Calculated properties

- MgIr2Si2 (space group P4/nmm): DFT (r2SCAN) Ir 5d partial density of states at the Fermi level per eV per Ir atom 0.25, Si 3p partial density of states at the Fermi level per eV per Si atom 0.23
- Ag6AsCl12 (space group R-3): r2SCAN+rVV10 Ag 4d partial density of states at the Fermi level per eV per Ag atom 0.39, As 4s partial density of states at the Fermi level per eV per As atom 0.048, As 4p partial density of states at the Fermi level per eV per As atom 0.009, Cl 3p partial density of states at the Fermi level per eV per Cl atom 0.29